1. CoGa2 [P4/mmm, #123], double counting: fixed, kelvin: 600, wavelength: 555: r²SCAN+DMFT at 600 K with a fixed double counting paramagnetic gap from the DMFT optics calculation 0.0 eV, DMFT reflectance at 555 nm 38 %, absorption coefficient at a wavelength of 555 nm from dynamical mean-field theory 35.3 per μm, DMFT optical spectral weight below 0.5 eV relative to band theory 86 %, fraction of incident solar energy absorbed by the flat metal surface in DMFT 49 %, visible light transmittance of a 10 nm metal film (DMFT) 36 %
2. Fe2Pt [I4/mmm, #139], double counting: fixed, bands: r2scan, kelvin: 600, wavelength: 5000: r²SCAN+DMFT at 600 K with a fixed double counting paramagnetic gap from the DMFT optics calculation 0.0 eV, DMFT reflectance at 5000 nm 86 %, absorption coefficient at a wavelength of 5000 nm from dynamical mean-field theory 33.1 per μm, DMFT optical spectral weight below 0.5 eV relative to band theory 60 %, solar-weighted absorptance of a smooth, flat surface from dynamical mean-field theory 30.5 %, visible light transmittance of a 10 nm metal film (DMFT) 19 %